DFT-r2SCAN run on Pt3In2Si (Cmcm) finished: spectral extent of optical hyperbolicity = 0.16 eV, average interband contribution to Im(ε) in the 800–2500 nm range = 30
DFT-r2SCAN run on CoNi (P-3m1) finished: spectral extent of optical hyperbolicity = 0.00 eV, average interband contribution to Im(ε) in the 800–2500 nm range = 34
r2SCAN+rVV10 run on In4SnBi4 (I4/m) finished: spectral extent of optical hyperbolicity = 0.00 eV, average interband contribution to Im(ε) in the 800–2500 nm range = 80
DFT-r2SCAN run on Sc2IrPt (P4/mmm) finished: spectral extent of optical hyperbolicity = 0.00 eV, average interband contribution to Im(ε) in the 800–2500 nm range = 25
DFT-r2SCAN run on MgAg4Ga3 (C2/m) finished: spectral extent of optical hyperbolicity = 0.00 eV, average interband contribution to Im(ε) in the 800–2500 nm range = 54
DFT-r2SCAN run on YSc2Cu2 (Cmcm) finished: spectral extent of optical hyperbolicity = 0.00 eV, average interband contribution to Im(ε) in the 800–2500 nm range = 34
DFT-r2SCAN run on Sr3In3Al2 (C2/m) finished: spectral extent of optical hyperbolicity = 0.00 eV, average interband contribution to Im(ε) in the 800–2500 nm range = 34
DFT-r2SCAN run on Y2Zn5Si (Cmcm) finished: spectral extent of optical hyperbolicity = 0.00 eV, average interband contribution to Im(ε) in the 800–2500 nm range = 36
DFT-r2SCAN run on BaScPt2Zn (I-4m2) finished: spectral extent of optical hyperbolicity = 0.00 eV, average interband contribution to Im(ε) in the 800–2500 nm range = 31
DFT-r2SCAN run on RhAu2In2Bi2 (C2/m) finished: spectral extent of optical hyperbolicity = 0.00 eV, average interband contribution to Im(ε) in the 800–2500 nm range = 49
DFT-r2SCAN run on La2Rh4PdSn3 (P-4m2) finished: spectral extent of optical hyperbolicity = 0.00 eV, average interband contribution to Im(ε) in the 800–2500 nm range = 41
DFT-r2SCAN run on CuZnSb2 (Amm2) finished: spectral extent of optical hyperbolicity = 2.15 eV, average interband contribution to Im(ε) in the 800–2500 nm range = 17
DFT-r2SCAN run on AgZn7Ga4 (P-3m1) finished: spectral extent of optical hyperbolicity = 0.00 eV, average interband contribution to Im(ε) in the 800–2500 nm range = 74
DFT-r2SCAN run on CaLa3Si8 (P-4m2) finished: spectral extent of optical hyperbolicity = 0.00 eV, average interband contribution to Im(ε) in the 800–2500 nm range = 31
DFT-r2SCAN run on Mg3PdZn2 (P4/mmm) finished: spectral extent of optical hyperbolicity = 0.00 eV, average interband contribution to Im(ε) in the 800–2500 nm range = 56
DFT-r2SCAN run on Y5RhS4 (I4/mmm) finished: spectral extent of optical hyperbolicity = 0.00 eV, average interband contribution to Im(ε) in the 800–2500 nm range = 23
DFT-r2SCAN run on Mg6AgAl2 (P-62m) finished: spectral extent of optical hyperbolicity = 0.00 eV, average interband contribution to Im(ε) in the 800–2500 nm range = 69
DFT-r2SCAN run on MgRu2Ga2 (P4/mbm) finished: spectral extent of optical hyperbolicity = 0.00 eV, average interband contribution to Im(ε) in the 800–2500 nm range = 37
DFT-r2SCAN run on La2Ag4InSn3 (P-4m2) finished: spectral extent of optical hyperbolicity = 0.00 eV, average interband contribution to Im(ε) in the 800–2500 nm range = 29
DFT-r2SCAN run on Pd8AuSn6 (R-3) finished: spectral extent of optical hyperbolicity = 0.00 eV, average interband contribution to Im(ε) in the 800–2500 nm range = 35
DFT-r2SCAN run on CaAg2Ga3 (C2/m) finished: spectral extent of optical hyperbolicity = 0.00 eV, average interband contribution to Im(ε) in the 800–2500 nm range = 57
DFT-r2SCAN run on IrCu2Zn (I-4m2) finished: spectral extent of optical hyperbolicity = 0.00 eV, average interband contribution to Im(ε) in the 800–2500 nm range = 33
DFT-r2SCAN run on TiPdAg (I4mm) finished: spectral extent of optical hyperbolicity = 0.00 eV, average interband contribution to Im(ε) in the 800–2500 nm range = 25
DFT-r2SCAN run on Y3Pd2 (P4/mbm) finished: spectral extent of optical hyperbolicity = 0.00 eV, average interband contribution to Im(ε) in the 800–2500 nm range = 42
DFT-r2SCAN run on HfNb3C2As2 (P3m1) finished: spectral extent of optical hyperbolicity = 0.00 eV, average interband contribution to Im(ε) in the 800–2500 nm range = 32
DFT-r2SCAN run on Li5URh6 (Cmmm) finished: spectral extent of optical hyperbolicity = 0.00 eV, average interband contribution to Im(ε) in the 800–2500 nm range = 41
r2SCAN+rVV10 run on Ba2SnBi4 (I4/mmm) finished: spectral extent of optical hyperbolicity = 0.00 eV, average interband contribution to Im(ε) in the 800–2500 nm range = 31
r2SCAN+U run on Np2ClF6 (Immm) finished: spectral extent of optical hyperbolicity = 0.51 eV, average interband contribution to Im(ε) in the 800–2500 nm range = 0.10
DFT-r2SCAN run on LaYAg (I4mm) finished: spectral extent of optical hyperbolicity = 0.00 eV, average interband contribution to Im(ε) in the 800–2500 nm range = 29
DFT-r2SCAN run on SrPt3Zn2 (P6/mmm) finished: spectral extent of optical hyperbolicity = 0.00 eV, average interband contribution to Im(ε) in the 800–2500 nm range = 21
r2SCAN+rVV10 run on tetragonal PdBi2 finished: spectral extent of optical hyperbolicity = 0.00 eV, average interband contribution to Im(ε) in the 800–2500 nm range = 21
DFT-r2SCAN run on V6WMo2 (Fmmm) finished: spectral extent of optical hyperbolicity = 0.00 eV, average interband contribution to Im(ε) in the 800–2500 nm range = 31